r2SCAN+rVV10 predicts that Sc2SbTe (space group R-3m) has a magnetic moment per formula unit of 0.00 μB. r²SCAN gives Ho6IrO12 (space group R-3) (remark: 4f moments left out; the magnetic order is undecided) a magnetic moment per formula unit of 3.00 μB. r²SCAN predicts that B1 Co1 Ni1 (space group Fmmm) has a magnetic moment per formula unit of 0.00 μB. r2SCAN+rVV10 gives C2 Cr1 F12 Fe3 O4 (space group Cm) a magnetic moment per formula unit of 2.00 μB. HSE06 gives Ge4 O12 Th1 Zn2 (space group R-3) a magnetic moment per formula unit of 0.00 μB. r²SCAN predicts that Ti4VCrC6 (space group P2/m) has a magnetic moment per formula unit of 0.00 μB. r²SCAN predicts that Hf4CN (space group Imma) has a magnetic moment per formula unit of 0.00 μB. PBEsol+SOC predicts that CrPt6Mn (space group P4/mmm) (remark: other calculations of this phase find no net moment) has a magnetic moment per formula unit of 6.68 μB. HSE12 predicts that Cu2InCoSe4 (space group I-42m) (remark: another spin order may be lower) has a magnetic moment per formula unit of 2.0 μB. r2SCAN+rVV10 predicts that Ag1 Au2 Ta1 Te4 (space group P4/n) has a magnetic moment per formula unit of 0.00 μB. PBEsol predicts that VNiP (space group P4/nmm) has a magnetic moment per formula unit of 0.00 μB. PBEsol predicts that Fe1 Ni5 (space group P4/mmm) (remark: another spin order may be lower) has a magnetic moment per formula unit of 5.67 μB. r2SCAN+rVV10 predicts that As1 Sb1 Se3 (space group Pnma) has a magnetic moment per formula unit of 0.00 μB. PBEsol gives Sr2MgReO6 (space group Fm-3m) (remark: another spin order may be lower) a magnetic moment per formula unit of 0.87 μB. r²SCAN gives Tc2 Ti1 W1 (space group F-43m) a magnetic moment per formula unit of 0.00 μB. r2SCAN+U predicts that Fe4 In2 Na1 O12 Sb1 (space group P2_1/c) has a magnetic moment per formula unit of 0.00 μB.